{"formula": "Hf₄CO", "sg": "I4₁md", "xc": "DFT-r2SCAN", "interband imaginary permittivity ε″ at 0.5 eV": 56, "interband imaginary permittivity ε″ at 0.75 eV": 26, "interband imaginary permittivity ε″ at 1 eV": 21, "interband imaginary permittivity ε″ at 1.25 eV": 21, "interband imaginary permittivity ε″ at 1.5 eV": 18, "interband imaginary permittivity ε″ at 2 eV": 13}
{"formula": "BaAu2Zn2In", "sg": "P-3m1", "xc": "DFT-r2SCAN", "interband imaginary permittivity ε″ at 3 eV": 8.1, "interband imaginary permittivity ε″ at 5 eV": 4.1}
{"formula": "Zr₃PdAl₃Si₂", "sg": "P6̄2m", "xc": "DFT-r2SCAN", "interband imaginary permittivity ε″ at 0.5 eV": 45, "interband imaginary permittivity ε″ at 0.75 eV": 35, "interband imaginary permittivity ε″ at 1 eV": 33, "interband imaginary permittivity ε″ at 1.25 eV": 28, "interband imaginary permittivity ε″ at 1.5 eV": 23, "interband imaginary permittivity ε″ at 2 eV": 24}
{"formula": "AgTe₂Se₃", "sg": "Immm", "xc": "r²SCAN+rVV10", "interband imaginary permittivity ε″ at 3 eV": 8.9, "interband imaginary permittivity ε″ at 5 eV": 2.5}
{"formula": "Ca₃YAg₄", "sg": "P4/mmm", "xc": "DFT-r2SCAN", "interband imaginary permittivity ε″ at 0.5 eV": 44, "interband imaginary permittivity ε″ at 0.75 eV": 20, "interband imaginary permittivity ε″ at 1 eV": 9.8, "interband imaginary permittivity ε″ at 1.25 eV": 6.0, "interband imaginary permittivity ε″ at 1.5 eV": 5.3, "interband imaginary permittivity ε″ at 2 eV": 7.6}
{"formula": "BaMg₂Al", "sg": "Cmcm", "xc": "DFT-r2SCAN", "interband imaginary permittivity ε″ at 0.5 eV": 35, "interband imaginary permittivity ε″ at 0.75 eV": 27, "interband imaginary permittivity ε″ at 1 eV": 26, "interband imaginary permittivity ε″ at 1.25 eV": 25, "interband imaginary permittivity ε″ at 1.5 eV": 26, "interband imaginary permittivity ε″ at 2 eV": 23}
{"formula": "Fe₃CoAl₄", "sg": "P4/mmm", "xc": "DFT-r2SCAN", "interband imaginary permittivity ε″ at 3 eV": 12, "interband imaginary permittivity ε″ at 5 eV": 10}
{"formula": "Ta₃Mo₄", "sg": "R3̄m", "xc": "DFT-r2SCAN", "interband imaginary permittivity ε″ at 0.5 eV": 77, "interband imaginary permittivity ε″ at 0.75 eV": 39, "interband imaginary permittivity ε″ at 1 eV": 35, "interband imaginary permittivity ε″ at 1.25 eV": 38, "interband imaginary permittivity ε″ at 1.5 eV": 33, "interband imaginary permittivity ε″ at 2 eV": 26}
{"formula": "Zr₂PtIn", "sg": "P4/mmm", "xc": "DFT-r2SCAN", "interband imaginary permittivity ε″ at 0.5 eV": 81, "interband imaginary permittivity ε″ at 0.75 eV": 42, "interband imaginary permittivity ε″ at 1 eV": 32, "interband imaginary permittivity ε″ at 1.25 eV": 25, "interband imaginary permittivity ε″ at 1.5 eV": 19, "interband imaginary permittivity ε″ at 2 eV": 14}
{"formula": "Mg3Rh3In2", "sg": "Pmmm", "xc": "DFT-r2SCAN", "interband imaginary permittivity ε″ at 3 eV": 8.9, "interband imaginary permittivity ε″ at 5 eV": 7.5}
{"formula": "Zn₄Ga₅Al₂", "sg": "Immm", "xc": "DFT-r2SCAN", "interband imaginary permittivity ε″ at 3 eV": 9.3, "interband imaginary permittivity ε″ at 5 eV": 1.7}
{"formula": "Ca₃Zn₄Ge₄", "sg": "Immm", "xc": "DFT-r2SCAN", "interband imaginary permittivity ε″ at 3 eV": 19, "interband imaginary permittivity ε″ at 5 eV": 7.4}
{"formula": "Sn₃Se₄", "sg": "C2/m", "xc": "r²SCAN+rVV10", "interband imaginary permittivity ε″ at 3 eV": 14, "interband imaginary permittivity ε″ at 5 eV": 9.4}
{"formula": "Zr₂Pd₉Sn", "sg": "P4/mmm", "xc": "DFT-r2SCAN", "interband imaginary permittivity ε″ at 3 eV": 16, "interband imaginary permittivity ε″ at 5 eV": 8.1}
{"formula": "ordered Ba₀.₅Sr₀.₅Pt", "sg": "Amm2", "xc": "DFT-r2SCAN", "interband imaginary permittivity ε″ at 3 eV": 13, "interband imaginary permittivity ε″ at 5 eV": 5.9}
{"formula": "Ca₄NTe₂", "sg": "I4/mmm", "xc": "r²SCAN+rVV10", "interband imaginary permittivity ε″ at 0.5 eV": 19, "interband imaginary permittivity ε″ at 0.75 eV": 10, "interband imaginary permittivity ε″ at 1 eV": 3.4, "interband imaginary permittivity ε″ at 1.25 eV": 2.6, "interband imaginary permittivity ε″ at 1.5 eV": 1.3, "interband imaginary permittivity ε″ at 2 eV": 0.59}
{"formula": "YRhPt₂Ge₂", "sg": "P3̄m1", "xc": "DFT-r2SCAN", "interband imaginary permittivity ε″ at 0.5 eV": 26, "interband imaginary permittivity ε″ at 0.75 eV": 23, "interband imaginary permittivity ε″ at 1 eV": 31, "interband imaginary permittivity ε″ at 1.25 eV": 29, "interband imaginary permittivity ε″ at 1.5 eV": 23, "interband imaginary permittivity ε″ at 2 eV": 13}
{"formula": "MgCrRu₂", "sg": "P4/mmm", "xc": "DFT-r2SCAN", "interband imaginary permittivity ε″ at 0.5 eV": 57, "interband imaginary permittivity ε″ at 0.75 eV": 31, "interband imaginary permittivity ε″ at 1 eV": 29, "interband imaginary permittivity ε″ at 1.25 eV": 41, "interband imaginary permittivity ε″ at 1.5 eV": 49, "interband imaginary permittivity ε″ at 2 eV": 37}
{"formula": "Pd₅AuIn₆", "sg": "Cmmm", "xc": "DFT-r2SCAN", "interband imaginary permittivity ε″ at 3 eV": 8.6, "interband imaginary permittivity ε″ at 5 eV": 7.5}
{"formula": "BaMg2Ag2Sn2", "sg": "R-3m", "xc": "DFT-r2SCAN", "interband imaginary permittivity ε″ at 3 eV": 18, "interband imaginary permittivity ε″ at 5 eV": 3.8}
{"formula": "Ti₂CrRh", "sg": "P4/mmm", "xc": "DFT-r2SCAN", "interband imaginary permittivity ε″ at 3 eV": 21, "interband imaginary permittivity ε″ at 5 eV": 13}
{"formula": "TaMoSi", "sg": "P6̄2m", "xc": "DFT-r2SCAN", "interband imaginary permittivity ε″ at 0.5 eV": 38, "interband imaginary permittivity ε″ at 0.75 eV": 30, "interband imaginary permittivity ε″ at 1 eV": 27, "interband imaginary permittivity ε″ at 1.25 eV": 21, "interband imaginary permittivity ε″ at 1.5 eV": 26, "interband imaginary permittivity ε″ at 2 eV": 30}
{"formula": "LaScSi", "sg": "I4/mmm", "xc": "DFT-r2SCAN", "interband imaginary permittivity ε″ at 0.5 eV": 19, "interband imaginary permittivity ε″ at 0.75 eV": 19, "interband imaginary permittivity ε″ at 1 eV": 20, "interband imaginary permittivity ε″ at 1.25 eV": 19, "interband imaginary permittivity ε″ at 1.5 eV": 21, "interband imaginary permittivity ε″ at 2 eV": 17}
{"formula": "Hf₃AsP₂", "sg": "P6₃/mmc", "xc": "DFT-r2SCAN", "interband imaginary permittivity ε″ at 0.5 eV": 86, "interband imaginary permittivity ε″ at 0.75 eV": 55, "interband imaginary permittivity ε″ at 1 eV": 34, "interband imaginary permittivity ε″ at 1.25 eV": 30, "interband imaginary permittivity ε″ at 1.5 eV": 26, "interband imaginary permittivity ε″ at 2 eV": 13}
{"formula": "NiPtTe₂", "sg": "P3m1", "xc": "r²SCAN+rVV10", "interband imaginary permittivity ε″ at 0.5 eV": 20, "interband imaginary permittivity ε″ at 0.75 eV": 19, "interband imaginary permittivity ε″ at 1 eV": 23, "interband imaginary permittivity ε″ at 1.25 eV": 31, "interband imaginary permittivity ε″ at 1.5 eV": 25, "interband imaginary permittivity ε″ at 2 eV": 17}
{"formula": "Ba2RhIrN2", "sg": "Pmmm", "xc": "DFT-r2SCAN", "interband imaginary permittivity ε″ at 0.5 eV": 15, "interband imaginary permittivity ε″ at 0.75 eV": 8.0, "interband imaginary permittivity ε″ at 1 eV": 6.5, "interband imaginary permittivity ε″ at 1.25 eV": 7.4, "interband imaginary permittivity ε″ at 1.5 eV": 8.0, "interband imaginary permittivity ε″ at 2 eV": 4.2}
{"formula": "Y₃Zn₄Ga₄", "sg": "Immm", "xc": "DFT-r2SCAN", "interband imaginary permittivity ε″ at 3 eV": 14, "interband imaginary permittivity ε″ at 5 eV": 9.3}
{"formula": "Nb4AuIn", "sg": "Cmmm", "xc": "DFT-r2SCAN", "interband imaginary permittivity ε″ at 0.5 eV": 53, "interband imaginary permittivity ε″ at 0.75 eV": 59, "interband imaginary permittivity ε″ at 1 eV": 38, "interband imaginary permittivity ε″ at 1.25 eV": 28, "interband imaginary permittivity ε″ at 1.5 eV": 30, "interband imaginary permittivity ε″ at 2 eV": 22}
{"formula": "Pt₂MnIn", "sg": "I4/mmm", "xc": "DFT-r2SCAN", "interband imaginary permittivity ε″ at 3 eV": 14, "interband imaginary permittivity ε″ at 5 eV": 7.8}
{"formula": "BaNi2Cu", "sg": "R3m", "xc": "DFT-r2SCAN", "interband imaginary permittivity ε″ at 3 eV": 10, "interband imaginary permittivity ε″ at 5 eV": 3.7}
{"formula": "ZrIrGa₄", "sg": "Cmcm", "xc": "DFT-r2SCAN", "interband imaginary permittivity ε″ at 0.5 eV": 58, "interband imaginary permittivity ε″ at 0.75 eV": 52, "interband imaginary permittivity ε″ at 1 eV": 37, "interband imaginary permittivity ε″ at 1.25 eV": 31, "interband imaginary permittivity ε″ at 1.5 eV": 33, "interband imaginary permittivity ε″ at 2 eV": 27}
{"formula": "Sc3PdAu2In3", "sg": "P-62m", "xc": "DFT-r2SCAN", "interband imaginary permittivity ε″ at 3 eV": 15, "interband imaginary permittivity ε″ at 5 eV": 7.9}